Computed values

Task: estimate the r2SCAN+D3(BJ) result for BiSb7O12 (space group P1) (remark: doubtful: it relaxed to a cell whose proportions differ from the given one's by over 8%).
Answer: cell volume (20 atoms) 331.0 Å³

Task: estimate the GFN1-xTB (tight binding) result for GaAl2BP4 (space group Pm).
Answer: cell volume V (16 atoms) 307.5 Å³

Task: estimate the PET-OMat-S (machine-learned potential) result for Cd2AlCr3S8 (space group R-3m).
Answer: volume of the conventional unit cell (hexagonal axes) 826.2 Å³, number of atoms in the cell 42 and volume per atom 19.67 Å³

Q: What does r2SCAN meta-GGA give for SrSnS3 (space group Pnma)?
A: The unit cell volume is 459.4 Å³ and the number of atoms in the cell is 20.

Q: What does PBE+U give for BiMn3F12 (space group Im-3m)?
A: The volume of the conventional unit cell is 543.0 Å³ and the number of atoms in the cell is 32.

Task: estimate the vdW-DF-cx result for LaHBrI (space group R3m).
Answer: conventional cell volume (hexagonal axes, 12 atoms) 320.1 Å³

Task: estimate the r2SCAN meta-GGA result for ZrRhAu2 (space group I-4m2).
Answer: unit-cell volume 136.2 Å³, number of formula units Z 2 and volume per atom 17.03 Å³

Task: estimate the r2SCAN meta-GGA result for TbScH4 (space group P4/mmm).
Answer: volume of the unit cell 62.52 Å³ and number of atoms in the cell 6

Q: What does DFT (PBEsol) give for Zr2Hf2CN3 (space group I4/mmm)?
A: The conventional cell volume (16 atoms) is 188.8 Å³ and the volume per atom is 11.80 Å³.

Q: What does r2SCAN+rVV10 give for PdPS4 (space group P-1)?
A: The unit-cell volume (Z = 2) is 285.4 Å³ and the volume per atom is 23.78 Å³.

Q: What does r2SCAN meta-GGA give for TiTaAuC (space group R3m)?
A: The volume of the unit cell (hexagonal axes) is 171.8 Å³ and the number of formula units Z is 3.

Task: estimate the PET-OMAD-S (machine-learned potential) result for LiZnP (space group F-43m).
Answer: cell volume V 182.4 Å³ and number of atoms in the cell 12